Calculated properties

CuCs₂PS₄ (Fddd) | r2SCAN+rVV10 | electron effective mass m_n* (density of states): 0.81 m_0 | conduction band effective density of states N_c at room temperature: 1.8e+19 cm⁻³ | splitting between the lowest and second-lowest conduction bands: 0.41 eV | effective mass (holes): 2.8 m_0 | m*_DOS,h: 4.1 m_0 | hole effective density of states (Nv) at room temperature: 2.1e+20 cm⁻³
NaTl2CeI6 (R3) | r2SCAN+U | electron effective mass m_n* (density of states): 21 m_0 | conduction band effective density of states N_c at room temperature: 2.3e+21 cm⁻³ | energy offset of the next same-spin conduction band: 0.00 eV | spin splitting between the conduction band edges: 0.89 eV | m*_DOS,h: 19 m_0 | hole effective density of states (Nv) at room temperature: 2.1e+21 cm⁻³
MnCeI₆ (P-31m) | r2SCAN+U+rVV10 | electron effective mass m_n* (density of states): 22 m_0 | conduction band effective density of states N_c at room temperature: 2.7e+21 cm⁻³ | energy offset of the next same-spin conduction band: 0.08 eV | spin splitting between the conduction band edges: 0.06 eV | effective mass (holes): 1.6 m_0 | m*_DOS,h: 1.9 m_0
C22H24CoN4O8 (P-1) | r2SCAN+rVV10 | electron effective mass m_n* (density of states): 7.4 m_0 | conduction band effective density of states N_c at room temperature: 5.1e+20 cm⁻³ | energy offset of the next same-spin conduction band: 0.73 eV | spin splitting between the conduction band edges: 0.78 eV | m*_DOS,h: 14 m_0 | hole effective density of states (Nv) at room temperature: 1.3e+21 cm⁻³
KCs₂At₃ (P-3m1) | r2SCAN+rVV10 | electron effective mass m_n* (density of states): 0.29 m_0 | conduction band effective density of states N_c at room temperature: 4e+18 cm⁻³ | splitting between the lowest and second-lowest conduction bands: 1.20 eV | effective mass (holes): 2.8 m_0 | m*_DOS,h: 3.9 m_0 | hole effective density of states (Nv) at room temperature: 1.9e+20 cm⁻³
ScAcCs₂Se₄ (P2/m) | r2SCAN+rVV10 | electron effective mass m_n* (density of states): 0.91 m_0 | conduction band effective density of states N_c at room temperature: 2.2e+19 cm⁻³ | splitting between the lowest and second-lowest conduction bands: 0.04 eV | effective mass (holes): 0.82 m_0 | m*_DOS,h: 1.0 m_0 | hole effective density of states (Nv) at room temperature: 2.6e+19 cm⁻³
Ra₂TeF₂ (I4/mmm) | r2SCAN+rVV10 | electron effective mass m_n* (density of states): 0.70 m_0 | conduction band effective density of states N_c at room temperature: 1.5e+19 cm⁻³ | splitting between the lowest and second-lowest conduction bands: 0.23 eV | effective mass (holes): 0.88 m_0 | m*_DOS,h: 6.9 m_0 | hole effective density of states (Nv) at room temperature: 4.6e+20 cm⁻³
AgTl₃I₅ (P-62c) | r2SCAN+rVV10 | electron effective mass m_n* (density of states): 4.3 m_0 | conduction band effective density of states N_c at room temperature: 2.3e+20 cm⁻³ | splitting between the lowest and second-lowest conduction bands: 0.00 eV | effective mass (holes): 1.3 m_0 | m*_DOS,h: 2.0 m_0 | hole effective density of states (Nv) at room temperature: 6.9e+19 cm⁻³
LaAs₃S₆ (P2₁/m) | r2SCAN+rVV10 | electron effective mass m_n* (density of states): 1.9 m_0 | conduction band effective density of states N_c at room temperature: 6.8e+19 cm⁻³ | splitting between the lowest and second-lowest conduction bands: 0.16 eV | effective mass (holes): 1.9 m_0 | m*_DOS,h: 2.9 m_0 | hole effective density of states (Nv) at room temperature: 1.2e+20 cm⁻³
MgPbTeO₆ (P-31c) | DFT (r2SCAN) | electron effective mass m_n* (density of states): 0.23 m_0 | conduction band effective density of states N_c at room temperature: 2.7e+18 cm⁻³ | splitting between the lowest and second-lowest conduction bands: 2.30 eV | effective mass (holes): 5.8 m_0 | m*_DOS,h: 12 m_0 | hole effective density of states (Nv) at room temperature: 9.8e+20 cm⁻³
GaNaPH (P3m1) | DFT (r2SCAN) | electron effective mass m_n* (density of states): 1.2 m_0 | conduction band effective density of states N_c at room temperature: 3.4e+19 cm⁻³ | splitting between the lowest and second-lowest conduction bands: 0.92 eV | effective mass (holes): 0.54 m_0 | m*_DOS,h: 2.2 m_0 | hole effective density of states (Nv) at room temperature: 8.1e+19 cm⁻³
InMnCsCl₄ (P2₁/m) | r2SCAN+U+rVV10 | electron effective mass m_n* (density of states): 2.4 m_0 | conduction band effective density of states N_c at room temperature: 9.6e+19 cm⁻³ | energy offset of the next same-spin conduction band: 0.40 eV | effective mass (holes): 1.6 m_0 | m*_DOS,h: 4.6 m_0 | hole effective density of states (Nv) at room temperature: 2.5e+20 cm⁻³
stibiotantalite (TaSbO₄) | DFT (r2SCAN) | electron effective mass m_n* (density of states): 2.1 m_0 | conduction band effective density of states N_c at room temperature: 7.4e+19 cm⁻³ | splitting between the lowest and second-lowest conduction bands: 0.00 eV | effective mass (holes): 3.0 m_0 | m*_DOS,h: 6.0 m_0 | hole effective density of states (Nv) at room temperature: 3.7e+20 cm⁻³
Mo₂ErKO₈ (Pbcn) | DFT (r2SCAN) | electron effective mass m_n* (density of states): 4.2 m_0 | conduction band effective density of states N_c at room temperature: 2.1e+20 cm⁻³ | splitting between the lowest and second-lowest conduction bands: 0.00 eV | effective mass (holes): 3.6 m_0 | m*_DOS,h: 6.4 m_0 | hole effective density of states (Nv) at room temperature: 4.1e+20 cm⁻³
PuK₂F₆ (Immm) | DFT (r2SCAN) | electron effective mass m_n* (density of states): 13 m_0 | conduction band effective density of states N_c at room temperature: 1.2e+21 cm⁻³ | energy offset of the next same-spin conduction band: 0.33 eV | spin splitting between the conduction band edges: 0.92 eV | effective mass (holes): 24 m_0 | m*_DOS,h: 11 m_0
AuK₂Cl₄ (P4/mmm) | r2SCAN+rVV10 | electron effective mass m_n* (density of states): 14 m_0 | conduction band effective density of states N_c at room temperature: 1.4e+21 cm⁻³ | energy offset of the next same-spin conduction band: 1.78 eV | effective mass (holes): 4.6 m_0 | m*_DOS,h: 11 m_0 | hole effective density of states (Nv) at room temperature: 9.1e+20 cm⁻³